* Sr4ZnIn (P4/mmm): r2SCAN volume of the conventional unit cell 234.3 Å³, number of formula units Z 1
* KIrTe2 (P-3m1): MS2 volume of the unit cell (Z = 1) 110.8 Å³, volume per atom 27.69 Å³
* BaSr2CaSe4 (Cmmm): LDA unit cell volume 463.2 Å³, number of formula units Z 2
* arsenic (P42/mnm): SCAN+rVV10 unit cell volume (4 atoms) 79.31 Å³